[PET-OMat-S (machine-learned potential)] Ge₅C₃ (P-43m): volume of the conventional unit cell = 117.7 Å³, number of atoms in the cell = 8, volume per atom = 14.72 Å³
[MACE-MPA-0 (machine-learned potential)] CoNb₃ (Fm-3m): volume of the conventional unit cell (16 atoms) = 259.0 Å³
[PBE] Al₂PtRh (P4/mmm): volume of the conventional unit cell (4 atoms) = 56.57 Å³
[PBEsol] ZrKSbO₅ (C2/c): volume of the conventional unit cell (32 atoms) = 503.9 Å³, volume per atom = 15.75 Å³
[r2SCAN+U] Li2Fe2MoO5 (P-1): volume of the conventional unit cell (20 atoms) = 193.4 Å³, volume per atom = 9.670 Å³
[PET-OMat-S (machine-learned potential)] hexagonal NiCoP: volume of the conventional unit cell (Z = 3) = 97.12 Å³
[r2SCAN] Ni₆WTi (P4/mmm): volume of the conventional unit cell = 92.80 Å³, number of formula units Z = 1
[PBEsol] NaSbTe2 (P4mm): volume of the conventional unit cell = 122.6 Å³, number of formula units Z = 1, volume per atom = 30.64 Å³
[PBE] Bi₄Nb (P4/mcc): volume of the conventional unit cell = 313.2 Å³, number of atoms in the cell = 10
[rigid-ion Morse (force field)] orthorhombic perovskite MgGeO₃: volume of the conventional unit cell (20 atoms) = 187.9 Å³, volume per atom = 9.393 Å³
[HSE06] Hg₂CdSSe₂ (Cmc2₁): volume of the conventional unit cell (Z = 4) = 674.4 Å³
[PET-OMat-S (machine-learned potential)] 3C-SiC: volume of the conventional unit cell = 83.82 Å³, number of formula units Z = 4
[r2SCANh] TbRbO₂ (R-3m): volume of the conventional unit cell (hexagonal axes, 12 atoms) = 206.6 Å³
[r2SCAN+rVV10] Ga₃₁MoSb₈As₂₄ (Cm): volume of the conventional unit cell (128 atoms) = 3073 Å³
[PBEsol] Nb2Ti6Si7Ge (Pmmm): volume of the conventional unit cell = 234.9 Å³, number of atoms in the cell = 16
[vdW-DF-cx] MoWSe₆ (P4mm) (remark: doubtful: it relaxed to a cell whose proportions differ from the given one's by over 8%): volume of the conventional unit cell = 266.1 Å³, number of atoms in the cell = 8
[r2SCAN+D4] half-Heusler LuPtBi (F-43m): volume of the conventional unit cell (Z = 4) = 287.8 Å³
[PBEsol] NiCrN₂ (I-42d) (remark: doubtful): volume of the conventional unit cell (16 atoms) = 157.2 Å³, volume per atom = 9.823 Å³
[HSE06] SnLa₄SbTe₂ (P2/m): volume of the conventional unit cell (Z = 1) = 277.6 Å³
[r2SCAN+rVV10] HfI₂Cl₂ (P2/c): volume of the conventional unit cell = 344.2 Å³, number of formula units Z = 2, volume per atom = 34.42 Å³
[r2SCAN] ScCuO (P4/nmm): volume of the conventional unit cell (6 atoms) = 75.72 Å³, volume per atom = 12.62 Å³
[r2SCAN] InNi₂Al (P6₃/mmc): volume of the conventional unit cell = 113.1 Å³, number of atoms in the cell = 8, volume per atom = 14.14 Å³
[EAM (force field)] FeAlCo₂ (P4/mmm): volume of the conventional unit cell (4 atoms) = 48.21 Å³
[PBE] Co₃Rh₂La₈ (Pm-3m): volume of the conventional unit cell (Z = 1) = 349.3 Å³
[PBEsol] Pt₂Hf (Fmmm): volume of the conventional unit cell (Z = 4) = 202.3 Å³
[r2SCAN] V₂NbTaO₁₀ (Amm2): volume of the conventional unit cell = 431.5 Å³, number of formula units Z = 2, volume per atom = 15.41 Å³
[r2SCAN] EuY₇Si₇O₂₈P (P1): volume of the conventional unit cell = 576.4 Å³, number of atoms in the cell = 44
[r2SCAN] ScY₅La₆ (Immm): volume of the conventional unit cell (Z = 2) = 827.8 Å³
[HISS] Zn₅Ti (P2/m): volume of the conventional unit cell = 88.58 Å³, number of formula units Z = 1
[revPBE+D3] BaN₆ (P2₁/m): volume of the conventional unit cell = 234.8 Å³, number of formula units Z = 2
[r2SCAN] WTi₂C₃ (P6₃/mmc): volume of the conventional unit cell (12 atoms) = 121.3 Å³
[r2SCAN+U] CuVO4 (P21/m): volume of the conventional unit cell = 265.9 Å³, number of atoms in the cell = 24